Calculated properties

triclinic LaLuB₂O₆ (P1̄) by an estimate of Ce³⁺'s light (r2SCAN+U ΔSCF and a learned potential's force constants, scaled to measurement) -> est. Ce(III) 5d-to-4f transition energy in emission 3.17 eV
monoclinic BaSrOCl₂ (C2/m) by an estimate of Ce³⁺'s light (r2SCAN+U ΔSCF and a learned potential's force constants, scaled to measurement) -> est. Ce(III) 5d-to-4f transition energy in emission 2.58 eV